Calculated properties

[rev-vdW-DF2] Bi2OSe2 in P4/nmm: net moment = 0.00 μB/atom
[PBEsol+DMFT] Cr3NiP4 in Pm: largest lasting moment of a d shell in the paramagnet = 0.804 μB, largest instantaneous moment of a d shell = 2.046 μB, mass enhancement of the quasiparticles = 1.629
[DFT-HSE06] NaO7Se2Sm in P21/c (remark: 4f levels left out): theoretical least direct gap = 5.42 eV
[r2SCAN+U] BaO6TaU in P-31c: distance to the next valence band of its spin = 0.00 eV, distance to the valence top of the other spin = 1.32 eV
[DFT-r2SCAN] Au5Ca2Zn5 in Pmmm: plasma frequency = 6.28 eV, rms Fermi velocity = 8.51 ×10⁵ m/s, resistivity times mean free path = 11.6 ×10⁻¹⁶ Ω m², lowest plasma frequency = 5.40 eV, highest plasma frequency = 7.51 eV, resistivity times mean free path along best axis = 8.69 ×10⁻¹⁶ Ω m²
[r2SCAN + spin-orbit coupling] Hg2P4SiSn in I-4, holes (remark: The undoped crystal's own electrons and holes change the coefficient by 10 μV/K or more up to 10¹⁸ per cm³ at 900 K, and the second set's often at heavier doping and lower temperature too. Those values hang on the gap, and on giving electrons and holes the same relaxation time. r2SCAN usually makes a gap too narrow. HSE06 gives these bands a gap of 1.17 eV): highest power factor over relaxation time (300 K) = 16 ×10¹⁰ W/(m K² s), highest power factor over relaxation time (600 K) = 46 ×10¹⁰ W/(m K² s), highest power factor over relaxation time (900 K) = 73 ×10¹⁰ W/(m K² s)
[DFT-r2SCAN] BCo2NiSc in P4/mmm: log moment slope with log volume = 3.22, hydrostatic bulk modulus = 150 GPa
[r2SCAN+rVV10 shifted to the HSE06 gap] lithium hexahydroxoplatinate(IV) in P-3: refractive index at long wavelengths = 1.86, electronic permittivity = 3.46, refractive index at 589 nm = 1.89, birefringence at long wavelengths = 0.015, birefringence at 589 nm = 0.013, Abbe number = 35
[DFT-r2SCAN] Sc3SnB in Pm-3m: reflectance (450 nm) = 50 %, reflectance (550 nm) = 45 %, reflectance (633 nm) = 46 %, reflectance (650 nm) = 47 %
[DFT-r2SCAN] strontium stannate in Imma, 119Sn nuclear gamma resonance (NGR) spectrum: isomer shift against CaSnO3 or SnO2 (Sn) = 0.02 mm/s, quadrupole splitting (Sn) = -0.08 mm/s, field gradient Vzz (Sn) = 0.92 ×10²¹ V/m², field gradient's asymmetry (Sn) = 0.67
[r2SCAN+rVV10 shifted to the HSE06 gap] AgBr6NpRb in P-31c: refractive index at 589 nm (across c) = 1.93, refractive index at 589 nm (along c) = 1.87
[G0W0 with spin-orbit coupling] Sr6Si2O in P21/c: theoretical band gap = 0.76 eV
[r2SCAN + spin-orbit coupling] Hf2CoB2 in Cmmm: spin magnetisation = 0.23 T
[rSCAN] D03 AlCu3: density of states within about 0.2 eV of the Fermi level = 0.257 states/eV per atom, mean Fermi velocity = 12.22 10⁵ m/s
[DFT-HSE06] AlGa4In3N8 in P3m1, neutral vacancy on the In sublattice (site 1 of 3), supercell size: 48 atoms (remark: doubtful): theoretical widest gap near the Fermi level = 0.375 eV, theoretical gap between filled and empty levels = 0.375 eV
[DFT-r2SCAN] Ba2O8P2Pd in C2/m: mean Bader charge (Ba) = 1.69 e, mean Bader charge (Pd) = 0.98 e, mean Bader charge (P) = 3.85 e, mean Bader charge (O) = -1.51 e
[r2SCAN with HSE06 band edges] Ca6HfO8 in Fm-3m, O self-interstitial, Δμ at the growth limit of lowest defect ΔH_f: formation energy with Fermi level in mid gap = 2.11 eV
[DFT-r2SCAN] Mn2RhIr6 in C2/m: nearest neighbours (Ir–Ir) = 2.64 Å, nearest neighbours (Mn–Rh) = 2.68 Å
[DFT-r2SCAN] sillimanite (Al2SiO5) in Pnma: highest phonon frequency = 1233 cm-1, highest longitudinal phonon frequency at gamma = 1233 cm-1, mean phonon frequency = 525 cm-1, Debye temperature of the mean phonon frequency = 1007 K, widest phonon gap = 95 cm-1, zero point energy = 97.6 meV/atom; vs observed: Debye temperature = 772 K (sillimanite, from elastic constants)
[r2SCAN+rVV10 and r2SCAN] PbBrCl in Pnma: strongest infrared line = 49 cm-1, strongest infrared line's intensity = 168 km/mol, total infrared intensity = 657 km/mol, highest polar longitudinal frequency = 210 cm-1
[DFT-r2SCAN] AgBa4CuO6 in Cmcm: elastic constant (C11) = 174 GPa, elastic constant (C12) = 62.0 GPa, elastic constant (C13) = 56.3 GPa, elastic constant (C22) = 123 GPa, elastic constant (C23) = 51.3 GPa, elastic constant (C33) = 115 GPa
[DFT-HSE06] Cs2LiScBi2 in Ibam: theoretical least direct gap = 1.45 eV, theoretical band gap with spin-orbit coupling = 1.28 eV, theoretical least direct gap with spin-orbit coupling = 1.31 eV
[r2SCAN + spin-orbit coupling] Ge3SnTe4 in R3m, holes (remark: The undoped crystal's own electrons and holes change the coefficient by 10 μV/K or more up to 10¹⁸ per cm³ at 300 K, up to 10¹⁹ at 600 K and up to 10¹⁹ at 900 K, and the second set's often at heavier doping and lower temperature too. Those values hang on the gap, and on giving electrons and holes the same relaxation time. r2SCAN usually makes a gap too narrow. HSE06 gives these bands a gap of 0.17 eV): highest power factor over relaxation time (with a coefficient of at least 100 microvolt per K, 300 K) = 13 ×10¹⁰ W/(m K² s)
[DFT-r2SCAN] Co9LaSc2 in R-3m: mean Bader basin volume (La) = 19.0 Å³, mean Bader basin volume (Sc) = 10.8 Å³, mean Bader basin volume (Co) = 14.2 Å³